First-principles data

quadruple perovskite SmCu3Mn4O12 [Im-3] / r2SCAN+U / mean Bader basin volume V_Bader of Sm 13.3 Å^3 / mean Bader basin volume V_Bader of Cu 9.4 Å^3 / mean Bader basin volume V_Bader of Mn 6.8 Å^3 / mean Bader basin volume V_Bader of O 10.4 Å^3